Calculated properties

IrNb2Ru5 in Pmmm, No. 47 by PET-OMat-S (machine-learned potential) → wavenumber of the lowest-lying optical phonon at the Brillouin zone centre (negative if imaginary) 109.4 cm-1
tetradymite-type Bi2Se2Te by r²SCAN+rVV10 → net magnetization 0.00 μ_B/atom